Simulation summary

Calculations on rhombohedral RbYS2 in R-3m, no. 166 with DFT (LDA) yield a conventional cell volume (hexagonal axes) of 305.4 Å³ and a number of atoms in the cell of 12.
With rMS-RPBEl, we obtain for Ti2NiB2 in P4/mbm a conventional cell volume (10 atoms) of 104.6 Å³.
Calculations on monoclinic CdPu4O12 in C2/m, no. 12 with DFT-r2SCAN yield a conventional cell volume (Z = 2) of 560.3 Å³.
Calculations on rhombohedral Ga5Al2As4Sb3 in R3m, no. 160 with r²SCAN+D4 yield a conventional cell volume (hexagonal axes) of 1055 Å³, a number of formula units Z of 3 and a volume per atom of 25.13 Å³.
Calculations on cubic ZrIrLiAl in F-43m, no. 216 with DFT-r2SCAN yield a conventional cell volume of 249.9 Å³ and a number of atoms in the cell of 16.
With DFT-r2SCAN, we obtain for V4AuGa in Cmmm a conventional cell volume (Z = 2) of 170.8 Å³.
Calculations on orthorhombic Co6B in Cmcm, no. 63 with DFT-r2SCAN yield a conventional cell volume (Z = 20) of 1408 Å³.
Calculations on cubic MgZrCo4 in F-43m, no. 216 with DFT-PBEsol yield a conventional cell volume (24 atoms) of 307.4 Å³.
With r²SCAN+U, we obtain for monoclinic Ba3Mo2O8 in C2, no. 5 a conventional cell volume of 439.4 Å³ and a number of atoms in the cell of 26.
Calculations on HfZr2TiO8 in Pm with SevenNet-l3i5+D3(BJ) (machine-learned potential) yield a conventional cell volume (12 atoms) of 242.3 Å³ and a volume per atom of 20.19 Å³.
Calculations on orthorhombic Ca2NiPtZn in Imm2, no. 44 with DFT-r2SCAN yield a conventional cell volume (10 atoms) of 198.9 Å³.
Calculations on Nb4Fe5Sb4 in P-43m with DFT-r2SCAN yield a conventional cell volume of 215.4 Å³, a number of formula units Z of 1 and a volume per atom of 16.57 Å³.
Calculations on B2 YIn in Pm-3m, no. 221 with DFT-r2SCAN yield a conventional cell volume of 52.92 Å³, a number of formula units Z of 1 and a volume per atom of 26.46 Å³.
With DFT-PBE, we obtain for tetragonal BTaO4 in I41/amd, no. 141 a conventional cell volume of 217.9 Å³, a number of atoms in the cell of 24 and a volume per atom of 9.080 Å³.
With DFT-PBEsol, we obtain for tetragonal WGe2 in I4/mmm, no. 139 a conventional cell volume of 89.57 Å³ and a number of atoms in the cell of 6.
Calculations on LaTeCl in Pnma with HSE06+D3 yield a conventional cell volume of 323.6 Å³ and a number of formula units Z of 4.
Calculations on triclinic C6H14ClGdN10O7 in P-1, no. 2 with r²SCAN+rVV10 yield a conventional cell volume (Z = 2) of 763.6 Å³.
With SOGGA, we obtain for trigonal PtAg2CuIn2 in P3m1, no. 156 a conventional cell volume of 100.1 Å³, a number of formula units Z of 1 and a volume per atom of 16.69 Å³.
With PET-OMat-S (machine-learned potential), we obtain for hexagonal Ti3SeS2 in P-6m2, no. 187 a conventional cell volume of 94.18 Å³, a number of atoms in the cell of 6 and a volume per atom of 15.70 Å³.
Calculations on tetragonal Ta3In in P4/mmm, no. 123 with DFT-r2SCAN yield a conventional cell volume (Z = 1) of 74.84 Å³.
With DFT-r2SCAN, we obtain for Ga4Al in R-3 a conventional cell volume (hexagonal axes) of 569.1 Å³ and a number of atoms in the cell of 30.
With PET-MAD-S 1.6 (machine-learned potential), we obtain for SnCdS2 in P-3m1 a conventional cell volume of 90.53 Å³ and a number of formula units Z of 1.
Calculations on monoclinic Na2TlAs in P21/m, no. 11 with DFT-r2SCAN yield a conventional cell volume (8 atoms) of 207.4 Å³ and a volume per atom of 25.93 Å³.
Calculations on orthorhombic TaCr2C2N in Amm2, no. 38 with DFT-PBEsol yield a conventional cell volume of 108.3 Å³ and a number of atoms in the cell of 12.
With DFT-HSE06, we obtain for hexagonal WPt5 in P-62m, no. 189 a conventional cell volume of 90.62 Å³ and a number of formula units Z of 1.
With DFT-PBEsol, we obtain for rhombohedral La2SbAs in R-3m, no. 166 a conventional cell volume (hexagonal axes, 12 atoms) of 371.2 Å³.
With r²SCAN+rVV10, we obtain for cubic K2Pb2S3 in I213, no. 199 a conventional cell volume (Z = 4) of 835.0 Å³.
Calculations on rhombohedral Cd2SSe in R-3m, no. 166 with DFT-PBEsol yield a conventional cell volume (hexagonal axes, 12 atoms) of 250.5 Å³ and a volume per atom of 20.87 Å³.
With SevenNet-0 (machine-learned potential), we obtain for tetragonal LaNi9In2 in P4/mbm, no. 127 a conventional cell volume of 336.6 Å³ and a number of formula units Z of 2.
With DFT-PBE, we obtain for hexagonal BaTiTe3 in P63/mmc, no. 194 a conventional cell volume of 323.4 Å³ and a number of formula units Z of 2.
Calculations on juangodoyite Na2Cu(CO3)2 with r²SCAN+U yield a conventional cell volume (Z = 2) of 253.4 Å³.
With DFT-PBEsol, we obtain for cubic SrSi2 in P4132, no. 213 a conventional cell volume of 272.8 Å³ and a number of atoms in the cell of 12.